SCAN0 gives Ca6SiGeO2 (Fm-3m, #225) (remark: doubtful: it includes the strain energy of another functional's geometry) an excess enthalpy over a mechanical mixture of Pm-3m Ca3GeO and Pm-3m Ca3SiO of -0.006 meV atom⁻¹.